Simulation summary

r2SCAN gives Zr2N2Te (space group P-3m1) a theoretical electronic band gap of 0.0 eV. r2SCAN gives Rh5Ge2As (space group Pbam) a ΔEf of -0.5 eV per atom. r2SCAN gives Sc4Ag2ZnGa (space group R-3m) a Sc 3d orbital occupancy per atom of 1.9, an occupied Sc 3d band centre relative to EF of -1.72 eV, an Ag 4d orbital occupancy per atom of 9.7, an occupied Ag 4d band centre relative to EF of -5.38 eV, a Zn 3d orbital occupancy per atom of 9.9 and an occupied Zn 3d band centre relative to EF of -7.14 eV. r2SCAN+D3(BJ)-ATM gives InGa6P7 (space group Imm2) an atomic volume of 21 A^3/atom.